TiCo [#187] was studied in r2SCAN+rVV10, where its unit cell volume equals 26.46 Å³, its number of formula units Z equals 1 and its volume per atom equals 13.23 Å³.